MgMo2O7 [R-3] by r2SCAN+U => volume of the unit cell (hexagonal axes) 571.5 Å³, number of atoms in the cell 30
B1 titanium monocarbide by r2SCAN meta-GGA => volume of the unit cell (Z = 4) 81.06 Å³
tetragonal MgMnSi [P4/nmm] by r2SCAN meta-GGA (remark: doubtful) => volume of the unit cell (6 atoms) 94.64 Å³, volume per atom 15.77 Å³
rhombohedral BiKSeTe [R3m] by DFT-LDA => volume of the unit cell (hexagonal axes, 12 atoms) 383.2 Å³, volume per atom 31.93 Å³
zinc-blende CdTe [F-43m] by DFT (PBEsol) => volume of the unit cell (Z = 4) 274.3 Å³
orthorhombic FeMnNi2 [Pmmm] by MEAM (force field) => volume of the unit cell (Z = 3) 139.2 Å³
monoclinic BiSe4Ta [C2/m] by rev-vdW-DF2 => volume of the unit cell (Z = 2) 314.7 Å³
orthorhombic SrCl2 (strontium dichloride) [Pnnm] by WC => volume of the unit cell (6 atoms) 196.1 Å³
triclinic C14H16N2O3 [P-1] by r2SCAN+rVV10 => volume of the unit cell (Z = 2) 605.5 Å³, volume per atom 8.650 Å³
Ta8Ge [I4/mmm] by r2SCAN+rVV10 => volume of the unit cell (18 atoms) 316.0 Å³, volume per atom 17.55 Å³
NaAlGe [P4/nmm] by r2SCAN+rVV10 => volume of the unit cell (6 atoms) 125.1 Å³, volume per atom 20.85 Å³
tetragonal Rh2SbSc [I4/mmm] by r2SCAN meta-GGA => volume of the unit cell 131.5 Å³, number of formula units Z 2
tetragonal SSeZn2 [P-4m2] by Stillinger-Weber (force field) => volume of the unit cell 85.91 Å³, number of atoms in the cell 4
CuAl3 [C2/m] by EAM (force field) => volume of the unit cell (8 atoms) 124.3 Å³
orthorhombic HfO8SiZr2 [Pmm2] by SevenNet-l3i5 (machine-learned potential) => volume of the unit cell (12 atoms) 131.4 Å³
tetragonal HgF2 (mercury(II) fluoride) [P42/mnm] by r2SCAN meta-GGA => volume of the unit cell (Z = 2) 100.1 Å³
orthorhombic CsPS4Zn [I222] by r2SCAN+rVV10 => volume of the unit cell (Z = 2) 408.9 Å³
orthorhombic Cr2S3 (dichromium trisulfide) [Fddd] by DFT (PBE) => volume of the unit cell (Z = 16) 1402 Å³
rhombohedral antimony(III) iodide [R-3] by BLYP (remark: it relaxed far from the starting structure) => volume of the unit cell (hexagonal axes, Z = 6) 2228 Å³, volume per atom 92.82 Å³
trigonal AsGaIn2N2 [P3m1] by r2SCAN meta-GGA => volume of the unit cell (6 atoms) 106.4 Å³
nickelphosphide (trinickel phosphide) by PBE+U => volume of the unit cell 369.0 Å³, number of atoms in the cell 32, volume per atom 11.53 Å³
tetragonal As2BaCuLi [P4/nmm] by HSE06 hybrid DFT => volume of the unit cell (Z = 2) 209.1 Å³
hexagonal N5Nb4V [P63/mmc] by r2SCAN meta-GGA => volume of the unit cell 209.8 Å³, number of formula units Z 2
orthorhombic IrMo4Pt3 [Cmm2] by DFT (PBEsol) => volume of the unit cell (Z = 2) 236.3 Å³